Simulation summary

crystal & symmetry & case & method & remark & result \\
\hline
sulvanite copper niobium sulfide & - & - & PBEsol & - & hole effective mass m$_{h}$* harmonically averaged over directions 0.752 m_e \\
monoclinic RbAlTe$_{2}$ & C2/c & - & mBEEF & doubtful: it relaxed to a cell whose proportions differ from the given one's by over 8% & hole effective mass m$_{h}$* harmonically averaged over directions 1.188 m_e \\
triclinic C$_{17}$H$_{15}$NO$_{4}$ & P1 & +2% biaxial strain in the (001) plane, other dimensions held & rVV10 & doubtful & hole effective mass m$_{h}$* harmonically averaged over directions 6.692 m_e \\
monoclinic Sc$_{2}$InAlN$_{4}$ & Pm & - & r2SCAN & doubtful & hole effective mass m$_{h}$* harmonically averaged over directions 1.071 m_e \\
Zn3HgW2O8 & P1 & - & LDA & - & hole effective mass m$_{h}$* harmonically averaged over directions 0.418 m_e \\
trigonal GeBi$_{2}$Sb$_{2}$Te$_{7}$ & P3m1 & - & r2SCAN+rVV10 & - & hole effective mass m$_{h}$* harmonically averaged over directions 0.140 m_e \\
rhombohedral Pb$_{3}$HgSTe$_{3}$ & R3m & - & r2SCAN & doubtful: the gap is so narrow that the bands may be inverted & hole effective mass m$_{h}$* harmonically averaged over directions 0.757 m_e \\
monoclinic C$_{6}$H$_{4}$N$_{2}$O & P2$_{1}$/c & at 1 GPa & r2SCAN+D4 & doubtful & hole effective mass m$_{h}$* harmonically averaged over directions 3.792 m_e \\
rhombohedral AgKH$_{2}$ & R3m & - & r2SCAN+D4 & - & hole effective mass m$_{h}$* harmonically averaged over directions 0.929 m_e \\
tetragonal CdHgZn$_{2}$Te$_{4}$ & I$\bar{4}$ & - & LDA & - & hole effective mass m$_{h}$* harmonically averaged over directions 0.116 m_e; G$_{H}$ 20.09 GPa; Hill Young's modulus E$_{H}$ 53.19 GPa; second-order elastic constant C$_{11}$ 67.64 GPa; second-order elastic constant C$_{12}$ 42.27 GPa \\
RbKSrCr2O8 & R3m & +1.5% biaxial strain in the (0001) plane & PBEsol & doubtful & hole effective mass m$_{h}$* harmonically averaged over directions 2.882 m_e \\
fergusonite lutetium orthoniobate & C2/c & - & r2SCAN & - & hole effective mass m$_{h}$* harmonically averaged over directions 1.833 m_e \\
wurtzite-derived zinc antimony nitride & - & - & PBEsol & doubtful: the gap is so narrow that the bands may be inverted & hole effective mass m$_{h}$* harmonically averaged over directions 0.188 m_e \\
tetragonal FrRb$_{2}$TaTe$_{4}$ & P$\bar{4}$2c & P222 order with 33% unlike pairs & optPBE-vdW & - & hole effective mass m$_{h}$* harmonically averaged over directions 1.008 m_e \\
rhombohedral NbS$_{2}$H & R3m & - & r2SCAN & - & hole effective mass m$_{h}$* harmonically averaged over directions 0.912 m_e \\
rhombohedral Pb$_{3}$Cd$_{2}$Se$_{5}$ & R$\bar{3}$m & -1% uniaxial strain along [11-20] & r2SCAN & - & hole effective mass m$_{h}$* harmonically averaged over directions 0.295 m_e; elastic strain energy 0.553 meV atom⁻¹; uniaxial tensile stress (negative in compression) -0.611 GPa \\
rock-salt CaO & Fm-3m & - & rVV10 & - & hole effective mass m$_{h}$* harmonically averaged over directions 0.847 m_e \\
Sr3NiNb2O9 & P-3m1 & - & r2SCAN & doubtful & hole effective mass m$_{h}$* harmonically averaged over directions 1.027 m_e \\
tetragonal CdHfN$_{2}$ & I$\bar{4}$2d & - & LAK & doubtful & hole effective mass m$_{h}$* harmonically averaged over directions 1.072 m_e \\
rhombohedral Cd$_{4}$PbS$_{5}$ & R3m & - & WC & - & hole effective mass m$_{h}$* harmonically averaged over directions 1.169 m_e \\
C4H12F4O2Se2Sn2 & P-1 & - & PBEsol+D3(BJ) & - & hole effective mass m$_{h}$* harmonically averaged over directions 2.364 m_e \\
orthorhombic Sn$_{2}$SeTe & Pmn2$_{1}$ & +0.8% uniaxial strain along [100] & rev-vdW-DF2 & - & hole effective mass m$_{h}$* harmonically averaged over directions 0.258 m_e; elastic strain energy 0.231 meV atom⁻¹; uniaxial tensile stress (negative in compression) 0.327 GPa \\
Ba2Sb2S5 & P21/c & - & r2SCAN+D3(BJ) & - & hole effective mass m$_{h}$* harmonically averaged over directions 0.867 m_e \\
double perovskite LiLa$_{2}$NbO$_{6}$ & - & - & HSE06 & doubtful & hole effective mass m$_{h}$* harmonically averaged over directions 2.271 m_e \\
tetragonal SiSn & I$\bar{4}$ & - & BEEF-vdW & - & hole effective mass m$_{h}$* harmonically averaged over directions 0.070 m_e \\
triclinic Cs$_{2}$Rb$_{2}$K$_{4}$Pd$_{3}$PtTe$_{8}$ & P1 & - & HSE06 & - & hole effective mass m$_{h}$* harmonically averaged over directions 0.531 m_e; mixing enthalpy with respect to C2 CsRbK$_{2}$Pt$_{2}$Te$_{4}$ and C2 CsRbK$_{2}$Pd$_{2}$Te$_{4}$ 0.889 meV atom⁻¹ \\
triclinic HgIn$_{2}$PbI$_{3}$Cl & P$\bar{1}$ & P1 order with 47% unlike pairs & WC & - & hole effective mass m$_{h}$* harmonically averaged over directions 0.363 m_e \\
rhombohedral Ba$_{2}$TlNbO$_{6}$ & R$\bar{3}$ & +1.6% uniaxial strain along [0001], other dimensions held & LDA & doubtful & hole effective mass m$_{h}$* harmonically averaged over directions 0.705 m_e \\
orthorhombic CClN & Pmmn & - & HSE06+D3 & doubtful & hole effective mass m$_{h}$* harmonically averaged over directions 4.488 m_e \\
orthorhombic Ba$_{2}$SrCaTe$_{4}$ & Cmmm & - & PBEsol+D3(BJ) & - & hole effective mass m$_{h}$* harmonically averaged over directions 0.308 m_e; maximum phonon frequency at Γ (simulation cell) 172.0 cm-1; mixing enthalpy with respect to Cmmm Ba$_{3}$CaTe$_{4}$ and Cmmm Sr$_{3}$CaTe$_{4}$ 30.34 meV atom⁻¹ \\
monoclinic LiSeAsS & Cm & +1% biaxial strain in the (100) plane & GAM & doubtful & hole effective mass m$_{h}$* harmonically averaged over directions 0.189 m_e \\
orthorhombic TiBr$_{2}$I$_{2}$ & Cmmm & +5.4% shear strain between [001] and [100] & r2SCAN+D3(BJ) & - & hole effective mass m$_{h}$* harmonically averaged over directions 1.226 m_e; elastic strain energy 2.080 meV atom⁻¹; σ$_{shear}$ 0.376 GPa \\